compound & symmetry & case & theory & remark & result \\
\hline
a-Ge$_{21}$P$_6$S$_8$Se$_{65}$ & - & - & r²SCAN with HSE06's shift & a learned potential made the glass & index of refraction (n) for 1550 nm light 2.426 \\
cubic Ni-Ti-In compound Ni$_2$TiIn & Fm$\bar{3}$m, #225 & - & PBE+D3 & - & site-resolved spin magnetic moment of Ni 0.00 μ_B; site-resolved spin magnetic moment of Ti 0.00 μ_B \\
orthorhombic Pd-Pt-Zn compound Pd$_2$Pt$_3$Zn$_3$ & Immm, #71 & - & r²SCAN & - & interband ε$_2$ at 3 eV 9.9; interband ε$_2$ at 5 eV 6.1 \\
orthorhombic MgNi$_2$Ge$_2$ (magnesium nickel germanide) & Cmcm, #63 & (001) surface plane, slab: large & r²SCAN & - & energy of carbon adsorption with the regularized-restored SCAN (r²SCAN) functional 2.64 eV \\
Ni2Cu & P-3m1 & - & r²SCAN & - & cell volume per atom 11 A^3/atom \\
tetragonal Sc-Cu-Au compound ScCu$_2$Au & I4/mmm, #139 & - & r²SCAN & - & interband ε$_2$ at 3 eV 14; interband ε$_2$ at 5 eV 9.4 \\
tetragonal Rb$_4$NpO$_5$ (rubidium neptunium oxide) & I4, #79 & - & HSE & - & calculated electronic band gap 3.8 eV \\
tetragonal CaZnPF & P4/nmm, #129 & calculated at 300 K & r²SCAN & - & frequency at which the normalised accumulated lattice thermal conductivity for 100 nm crystallites reaches 50% 87 1/cm; frequency at which the normalised accumulated lattice thermal conductivity for 100 nm crystallites reaches 90% 243 1/cm \\
tetragonal Fe-Rh-Ir compound Fe$_{14}$RhIr & P4/mmm, #123 & - & r²SCAN & - & magnetic moment 2.5 μ_B/atom \\
rhombohedral indium monosulfide (InS) & R3m, #160 & - & r²SCAN & signs depend on the cell's orientation & frequency-doubling coefficient d$_{22}$ 26.4 pm/V; frequency-doubling coefficient d$_{33}$ 5.33 pm/V; frequency-doubling coefficient d$_{31}$ -0.92 pm/V \\
tetragonal Y-Pd-Ag compound Y$_2$PdAg & P4/mmm, #123 & -1% (110) biaxial strain & HSE & doubtful & near-Fermi-level density of states (DOS, window half-width ≈ 0.2 eV) 0.568 states/eV per atom; ⟨v$_F$⟩ 6.664 10⁵ m/s \\
rhombohedral ordered Mg$_{0.5}$Hg$_{0.5}$Br$_2$ & R$\bar{3}$m, #166 & - & r²SCAN with spin–orbit coupling & - & spin-splitting energy ΔE (VB) 0.00 meV; valence-band spin-splitting coefficient α 0.00 eV Å; spin-orbit-induced spin splitting in the conduction band 0.00 meV; spin-splitting strength α in the conduction band 0.00 eV Å \\
orthorhombic AgAu$_4$Sb (silver gold antimonide) & Cmmm, #65 & - & r²SCAN & - & Au–Au nearest-neighbor distance 2.88 angstrom; minimum Ag–Au interatomic distance 2.91 angstrom; minimum Au–Sb interatomic distance 2.92 angstrom \\
CuAlTeS & Cc & Al vacancy, in the growth that favours it most & r²SCAN with HSE06 band edges & - & energy of formation for net charge -3 with the electron chemical potential at the VBM 5.33 eV \\
cubic AgTeF$_6$ & Fm$\bar{3}$m, #225 & - & GGA-PBEsol & - & lowest zone-center optical phonon frequency (negative if imaginary) 35.48 1/cm; λ 0.667; conduction-electron mean free path at room temperature 2.590 nm \\
monoclinic Ca$_3$Ni$_2$Si$_4$O$_{14}$ & C2/c, #15 & - & r²SCAN+U & - & absolute difference between majority- and minority-spin VBM energies 0.01 eV; opposite-spin CBM relative to the overall CBM 1.58 eV \\